Simulation summary

1. 2H-MoSeS (space group P63mc): a calculation of masses (PBEsol's bands fitted to HSE06's, with spin-orbit coupling) electron Fermi-surface complexity factor calculated with the HSE06 hybrid functional 8.6, conduction-band DOS effective mass from HSE06 3.00 m_e, HSE06 conduction-band effective mass in the light-mass direction 0.55 m_e, largest principal electron effective mass (HSE06) 1.74 m_e, minimum vertical separation between the two lowest conduction bands near the CBM (HSE06) 0.02 eV, assured HSE06 conduction-band complexity factor 5.1